PET-MAD-S 1.6 (machine-learned potential) predicts that Ba₂Zn (I4/mcm) has a unit cell volume (Z = 4) of 520.6 Å³ and a volume per atom of 43.38 Å³.
GGA-PBE gives GeBiSbS₄ (I4̄m2) a unit cell volume of 348.2 Å³ and a number of atoms in the cell of 14.
GGA-PBEsol predicts that Sc₂Cu₂Ga (P4/mbm) has a unit cell volume (10 atoms) of 164.4 Å³.
GGA-PBEsol gives Sr₃RuFe₂O₉ (P3̄m1) a unit cell volume (15 atoms) of 171.7 Å³.
PET-MAD-S 1.6 (machine-learned potential) predicts that In₆GaN₂As₅ (R3m) has a unit cell volume (hexagonal axes, 42 atoms) of 991.1 Å³.
r²SCAN predicts that TiWO₅ (Pmn2₁) has a unit cell volume (14 atoms) of 184.2 Å³ and a volume per atom of 13.16 Å³.
r²SCAN+SOC predicts that KInS (Pnma) has a unit cell volume (Z = 4) of 328.3 Å³.
r²SCAN+rVV10 predicts that C₁₃H₂₂B₂N₂Zn (P1̄) has a unit cell volume of 695.2 Å³, a number of atoms in the cell of 80 and a volume per atom of 8.690 Å³.